Formula  Space group  Theory  Effective mass of electrons [m_0]
C<sub>8</sub>H<sub>6</sub>Br<sub>2</sub>CuN<sub>2</sub>  C2/m, no. 12  r2SCAN+rVV10  26.00
ordered Zr<sub>0.5</sub>Ti<sub>0.5</sub>S<sub>2</sub>  P2/m, no. 10  r2SCAN+D3(BJ)  0.61
MoV<sub>2</sub>O<sub>8</sub>  Cmm2, no. 35  WC  0.95
LaCrReO6  P-31c  r2SCAN+U  2.50